DFT (r2SCAN) run on YNaOS (P3m1), (11-20) surface, 8.5 Å film finished: calculated VBM–CBM gap = 3.33 eV